First-principles data

crystal	symmetry	method	remark	result
MnFe2NiN	P4/mmm, No. 123	DFT-r2SCAN	-	convex hull distance ΔE_hull 134 meV/atom; atomisation energy per atom 4.55 eV/atom; density of states at the Fermi level 0.59 per eV per atom; Sommerfeld constant without mass enhancement 7.00 mJ/(mol K²); ρ 7.16 g cm⁻³
amorphous silicon lanthanum boron oxynitride (Si0.78La0.16B0.06O0.868N0.682)	-	r2SCAN+rVV10	a learned potential made the glass	vibrational entropy at 300 K 1.67 k_B per atom; E_ZPE 101 meV/atom